Lu4(Te4O10)(SO4)4 [P-1] was studied in r2SCAN, where its elastic modulus c11 equals 71.3 GPa, its elastic modulus c12 equals 37.3 GPa, its elastic modulus c13 equals -8.2 GPa, its elastic modulus c22 equals 76.6 GPa, its elastic modulus c23 equals 2.6 GPa and its elastic modulus c33 equals 94.1 GPa.

Within HSE06, BiVO4 [C2] is found to have a calculated minimum direct band gap of 4.38 eV, a calculated energy gap including spin-orbit interaction of 3.88 eV and a calculated min. direct gap (incl. SOC) of 4.04 eV.

Ge_B in Mg3BN3 [P4/mmm] (sublattice concentration 1/8) was studied in TASK, where its largest local spin magnetic moment μ_spin equals 0.127 Bohr magnetons.

Within PET-OMat-S (machine-learned potential), YMnF6 [Fm-3m] is found to have a frequency of the lowest Γ-point optical mode (negative values denote imaginary frequencies) of -603.4 1/cm.